Calculated properties

LiMgRhSn (space group F-43m, cubic) by r2SCAN (remark: doubtful: it includes the strain energy of another functional's geometry) => formation energy -0.55 eV per atom